First-principles data

crystal	space group	theory	remark	C44 [GPa]	local orbital moment on the most magnetic species [Bohr magnetons]	polycrystalline Poisson's ratio ν (Hill average)
tetragonal CoFe2Ge	P4/mmm, #123	r2SCAN	doubtful	89.79	0.045	0.293